Computed values

CrCo2Ni2 (C2/m) / PBEsol+DMFT / Sommerfeld coefficient 48.650 mJ/(mol K²)
ordered GaSb0.5P0.5 (I-42d) / r²SCAN / vibrational entropy S_vib at T = 50 K 7.2 J/(mol K) / vibrational entropy S_vib at T = 100 K 21.4 J/(mol K) / vibrational entropy S_vib at T = 200 K 46.0 J/(mol K) / vibrational entropy S_vib at T = 298 K 63.4 J/(mol K) / vibrational entropy S_vib at T = 600 K 96.6 J/(mol K) / vibrational entropy S_vib at T = 1000 K 121.8 J/(mol K)
Co3Ni (P-6m2), at 16 GPa / PBEsol+DMFT / Sommerfeld coefficient 45.56 mJ/(mol K²)
CoSeBr (Pmmn), two-dimensional crystal, 1 layer thick / PBEsol+DMFT / Sommerfeld coefficient 3.429 mJ/(mol K²)
Ag7O8(NO3) (Fmm2) / r²SCAN / ΔE_hull 2 meV per atom / cohesive energy E_c 3.13 eV/atom / D(E_F) 0.40 per eV per atom / band-structure Sommerfeld coefficient γ_band 17.9 mJ/(mol K²) / density 6.50 g cm⁻³
SrZnNi(PO4)2 (P-1) / r²SCAN+U / vibrational entropy S_vib at T = 50 K 16 J/(mol K) / vibrational entropy S_vib at T = 100 K 61 J/(mol K) / vibrational entropy S_vib at T = 200 K 155 J/(mol K) / vibrational entropy S_vib at T = 298 K 234 J/(mol K) / vibrational entropy S_vib at T = 600 K 413 J/(mol K) / vibrational entropy S_vib at T = 1000 K 566 J/(mol K)
L21 ScNi2In / PBEsol+DMFT / Sommerfeld coefficient 7.172 mJ/(mol K²)
Na6BeS4 (P6_3mc) / r²SCAN / C_V at 50 K 55 J/(mol K) / C_V at 100 K 150 J/(mol K) / C_V at 200 K 227 J/(mol K) / C_V at 298 K 250 J/(mol K) / C_V at 600 K 268 J/(mol K) / C_V at 1000 K 272 J/(mol K)
MoAu5 (P-62m), ε_biax = -1% in the (0001) plane / PBEsol+DMFT / Sommerfeld coefficient 28.794 mJ/(mol K²)
CaZr2Zn9 (R-3m) / r²SCAN / ΔE_hull 6 meV per atom / cohesive energy E_c 2.54 eV/atom / D(E_F) 0.44 per eV per atom / band-structure Sommerfeld coefficient γ_band 12.5 mJ/(mol K²) / density 6.72 g cm⁻³
Fe3Ni2Pd (Cmmm) / r²SCAN / ΔE_hull 25 meV per atom / cohesive energy E_c 4.65 eV/atom / D(E_F) 0.55 per eV per atom / band-structure Sommerfeld coefficient γ_band 7.86 mJ/(mol K²) / density 9.01 g cm⁻³
Ti4WC2N3 (R3m) / PBEsol+DMFT / Sommerfeld coefficient 9.96 mJ/(mol K²)
amorphous (TiO2)0.77(HfO2)0.23 / r²SCAN+rVV10 (remark: a learned potential made the glass) / vibrational entropy at 300 K 2.12 k_B per atom / zero-point energy per atom 73.5 meV per atom
Sc4NiIn12 (Im-3m) / r²SCAN / ΔE_hull 62 meV per atom / cohesive energy E_c 3.25 eV/atom / D(E_F) 0.32 per eV per atom / band-structure Sommerfeld coefficient γ_band 12.9 mJ/(mol K²) / density 7.13 g cm⁻³
MgIn8Ga2 (Cmmm) / r²SCAN / cohesive energy E_c 2.38 eV/atom / D(E_F) 0.47 per eV per atom / band-structure Sommerfeld coefficient γ_band 12.1 mJ/(mol K²) / density 6.58 g cm⁻³
SrRuO3 (P6_3mc), under 15 GPa pressure / PBEsol+DMFT / Sommerfeld coefficient 19.120 mJ/(mol K²); vs measured: SrRuO3 (Pnma) at ambient pressure: Sommerfeld coefficient 33 mJ/(mol K²)
Co10GaB3 (Fm-3m) / r²SCAN / ΔE_hull 64 meV per atom / cohesive energy E_c 4.99 eV/atom / D(E_F) 0.92 per eV per atom / band-structure Sommerfeld coefficient γ_band 30.4 mJ/(mol K²) / density 8.27 g cm⁻³
Al6PAs4Sb (Pmm2) / r²SCAN / minimum optical phonon frequency ω_min at the Γ point (imaginary modes negative) 59.12 cm⁻¹ / α_V/3 (300 K) 3.750 ×10⁻⁶ K⁻¹ / overall Grueneisen parameter (T = 300 K) 0.541 / C_p(300 K) 262.8 J/(mol K) / S(298.15 K) 326.9 J/(mol K)
Y2ZrAu6 (C2/m) / r²SCAN / ΔE_hull 89 meV per atom / cohesive energy E_c 4.57 eV/atom / D(E_F) 0.38 per eV per atom / band-structure Sommerfeld coefficient γ_band 8.01 mJ/(mol K²) / density 13.09 g cm⁻³ / DFT+SOC formation energy -0.752 eV/atom
Mg2ZrZn3 (P4/mmm) / r²SCAN / ΔE_hull 60 meV per atom / cohesive energy E_c 2.44 eV/atom / D(E_F) 0.35 per eV per atom / band-structure Sommerfeld coefficient γ_band 4.98 mJ/(mol K²) / density 5.31 g cm⁻³
Sc2ZrRu (Immm) / r²SCAN / ΔE_hull 32 meV per atom / cohesive energy E_c 5.36 eV/atom / D(E_F) 0.67 per eV per atom / band-structure Sommerfeld coefficient γ_band 6.28 mJ/(mol K²) / density 5.85 g cm⁻³
SrAg2Si2 (P4/nmm) / r²SCAN / ΔE_hull 144 meV per atom / cohesive energy E_c 3.55 eV/atom / D(E_F) 0.36 per eV per atom / band-structure Sommerfeld coefficient γ_band 4.25 mJ/(mol K²) / density 5.84 g cm⁻³; vs measured: SrAg2Si2 (ThCr2Si2 type, I4/mmm): density 5.94 g/cm³ (X-ray density, X-ray diffraction)
Ca3Pd7P4 (C2/m) / r²SCAN / ΔE_hull 45 meV per atom / cohesive energy E_c 4.35 eV/atom / D(E_F) 0.45 per eV per atom / band-structure Sommerfeld coefficient γ_band 14.7 mJ/(mol K²) / density 6.98 g cm⁻³
Y4IrPd3 (P4/mmm) / r²SCAN / ΔE_hull 29 meV per atom / cohesive energy E_c 5.38 eV/atom / D(E_F) 0.55 per eV per atom / band-structure Sommerfeld coefficient γ_band 10.32 mJ/(mol K²) / density 8.56 g cm⁻³ / DFT+SOC formation energy -0.884 eV/atom
CoZn5 (P-62m) / r²SCAN / ΔE_hull 83 meV per atom / cohesive energy E_c 2.00 eV/atom / D(E_F) 0.32 per eV per atom / band-structure Sommerfeld coefficient γ_band 4.56 mJ/(mol K²) / density 8.15 g cm⁻³
Ag3MnCl8 (C2/m) / r²SCAN+U+rVV10 / ΔE_hull 18 meV per atom / D(E_F) 0.39 per eV per atom / band-structure Sommerfeld coefficient γ_band 11.2 mJ/(mol K²) / density 3.90 g cm⁻³
IrPt3Ni3(10-11) surface (R-3), 11.0-Å-thick slab / PBEsol+DMFT / Sommerfeld coefficient 45.878 mJ/(mol K²)
Sc3TiCo4 (Im-3m) / r²SCAN, quasi-harmonic to first order, at constant pressure, with the electrons' part, if any / r2SCAN isobaric heat capacity at 300 K 188.8 J/(mol K)
Sr3YPt8 (R3m) / r²SCAN / ΔE_hull 31 meV per atom / cohesive energy E_c 5.56 eV/atom / D(E_F) 0.83 per eV per atom / band-structure Sommerfeld coefficient γ_band 23.4 mJ/(mol K²) / density 13.51 g cm⁻³ / DFT+SOC formation energy -0.954 eV/atom
Sr2RhPdIn4 (Amm2) / r²SCAN / ΔE_hull 0.0 meV per atom / cohesive energy E_c 3.49 eV/atom / D(E_F) 0.43 per eV per atom / band-structure Sommerfeld coefficient γ_band 8.00 mJ/(mol K²) / density 7.18 g cm⁻³
MgSe2 (Pnnm) / r²SCAN+rVV10, harmonic / ratio of upper to lower edge energy of the lowest-energy phonon gap with the r2SCAN meta-GGA (taken as 1 if gapless) 1.31 / vibrational zero-point energy at the r²SCAN level 31.8 meV per atom / S_vib(298 K, r2SCAN) 102.0 J/(mol K)
Nd2Tl (P6_3/mmc) / r²SCAN / ΔE_hull 9 meV per atom / D(E_F) 0.82 per eV per atom / band-structure Sommerfeld coefficient γ_band 5.82 mJ/(mol K²) / density 8.79 g cm⁻³ / net moment of the non-4f electrons 1.04 μB per formula unit / DFT+SOC formation energy -0.423 eV/atom